Al2Mo3O12 (space group R-3); DFT (r2SCAN); volume of the conventional unit cell (hexagonal axes, Z = 6): 1612 Å³
As1 Cd1 F1 Mg1 O4 (space group C2/c); DFT (PBEsol); volume of the conventional unit cell: 382.8 Å³; number of formula units Z: 4